{"compound": "CuC4ONH7Cl", "space_group": "C2/m, monoclinic", "method": "r²SCAN+rVV10", "S_vib(50 K) [J/(mol K)]": 28, "S_vib(100 K) [J/(mol K)]": 70, "S_vib(200 K) [J/(mol K)]": 141, "S_vib(298 K) [J/(mol K)]": 198, "S_vib(600 K) [J/(mol K)]": 334, "S_vib(1000 K) [J/(mol K)]": 470}
{"compound": "ZrGe2N4", "space_group": "Pm, monoclinic", "method": "PET-MAD, harmonic, at constant volume, on a structure that the potential relaxed and DFT didn't", "harmonic phonon heat capacity at 298 K calculated with a machine-learned potential [J/(mol K)]": 121.1}
{"compound": "Sn2In3NiY3", "space_group": "P-62m, hexagonal", "method": "PBEsol+DMFT", "linear specific heat coefficient γ [mJ/(mol K²)]": 13.437}
{"compound": "Bi2Pt2TiMg", "space_group": "I-42d, tetragonal", "method": "DFT-r2SCAN", "convex hull distance ΔE_hull [meV atom⁻¹]": 4, "cohesive energy per atom [eV per atom]": 4.36, "Fermi-level density of states [per eV per atom]": 0.03, "γ_bare [mJ/(mol K²)]": 0.48, "D_calc [g/cm3]": 11.18, "formation energy per atom including spin-orbit coupling [eV per atom]": -0.576}
{"compound": "Y4BiSbSe2", "space_group": "P2/m", "method": "r²SCAN+rVV10", "convex hull distance ΔE_hull [meV atom⁻¹]": 16, "cohesive energy per atom [eV per atom]": 5.16, "Fermi-level density of states [per eV per atom]": 0.38, "γ_bare [mJ/(mol K²)]": 7.28, "D_calc [g/cm3]": 6.51, "formation energy per atom including spin-orbit coupling [eV per atom]": -1.642}
{"compound": "IrCoMnSi", "space_group": "F-43m, cubic", "method": "DFT-r2SCAN", "S_vib(50 K) [J/(mol K)]": 6.4, "S_vib(100 K) [J/(mol K)]": 27.6, "S_vib(200 K) [J/(mol K)]": 72.8, "S_vib(298 K) [J/(mol K)]": 106.8, "S_vib(600 K) [J/(mol K)]": 172.8, "S_vib(1000 K) [J/(mol K)]": 222.8}
{"compound": "PtVTe4", "space_group": "C2/m", "method": "r²SCAN+rVV10", "convex hull distance ΔE_hull [meV atom⁻¹]": 101, "cohesive energy per atom [eV per atom]": 3.90, "Fermi-level density of states [per eV per atom]": 0.38, "γ_bare [mJ/(mol K²)]": 5.46, "D_calc [g/cm3]": 7.78, "formation energy per atom including spin-orbit coupling [eV per atom]": -0.379}
{"compound": "TiWSi", "space_group": "Pnma", "method": "DFT-r2SCAN", "convex hull distance ΔE_hull [meV atom⁻¹]": 10, "cohesive energy per atom [eV per atom]": 6.35, "Fermi-level density of states [per eV per atom]": 0.42, "γ_bare [mJ/(mol K²)]": 2.97, "D_calc [g/cm3]": 9.48, "formation energy per atom including spin-orbit coupling [eV per atom]": -0.563}
{"compound": "ZnTa3C2", "space_group": "P63/mmc, hexagonal", "method": "DFT-r2SCAN", "convex hull distance ΔE_hull [meV atom⁻¹]": 68, "cohesive energy per atom [eV per atom]": 7.29, "Fermi-level density of states [per eV per atom]": 0.38, "γ_bare [mJ/(mol K²)]": 5.34, "D_calc [g/cm3]": 13.23, "formation energy per atom including spin-orbit coupling [eV per atom]": -0.524}
{"compound": "SnPd3La4", "space_group": "Pmm2, orthorhombic", "method": "DFT-r2SCAN", "convex hull distance ΔE_hull [meV atom⁻¹]": 54, "cohesive energy per atom [eV per atom]": 4.74, "Fermi-level density of states [per eV per atom]": 0.67, "γ_bare [mJ/(mol K²)]": 12.64, "D_calc [g/cm3]": 7.52, "formation energy per atom including spin-orbit coupling [eV per atom]": -0.826}
{"compound": "HfMgSc", "space_group": "P4/nmm, tetragonal", "method": "DFT-r2SCAN", "convex hull distance ΔE_hull [meV atom⁻¹]": 15, "cohesive energy per atom [eV per atom]": 4.04, "Fermi-level density of states [per eV per atom]": 0.71, "γ_bare [mJ/(mol K²)]": 5.04, "D_calc [g/cm3]": 5.97, "formation energy per atom including spin-orbit coupling [eV per atom]": -0.014}
{"compound": "Sc2TiN3", "space_group": "P-3m1", "method": "PBEsol+DMFT", "linear specific heat coefficient γ [mJ/(mol K²)]": 3.276}